IrPd (P4/mmm)
functional: DFT (r2SCAN)
volume of the conventional unit cell (Z = 1): 28.94 Å³

CsBe6Si9P15 (Cmcm)
functional: r2SCAN+rVV10
volume of the conventional unit cell (124 atoms): 2262 Å³